First-principles data

[r2SCAN+rVV10] (H3O)Al(H5O2)F5·2H2O (space group Pc): VB1–VB2 splitting = 0.00 eV
[PBEsol+DMFT at 600 K, paramagnetic] Fe2O(SO4)2 (space group C2/m), double counting: following, bands: pbesol, kelvin: 600: largest PM-state long-lived site magnetic moment along one axis calculated with DMFT = 4.70 μ_B, maximum root-mean-square z component of the instantaneous local moment in DMFT = 4.73 μ_B
[r2SCAN+rVV10] La5Ge2Se2 (space group Cmce): La 5d PDOS at E_F (states/eV/La atom) = 0.87, La 4f PDOS at E_F (states/eV/La atom) = 0.081, Ge 4s PDOS at E_F (states/eV/Ge atom) = 0.010, Ge 4p PDOS at E_F (states/eV/Ge atom) = 0.12, Se 4p PDOS at E_F (states/eV/Se atom) = 0.050
[r2SCAN with spin–orbit coupling] V5Fe6Ni (space group Immm): local orbital moment on Ni for spin quantisation along the c axis = 0.049 μ_B, m_orb(Ni) for M ∥ a = 0.042 μ_B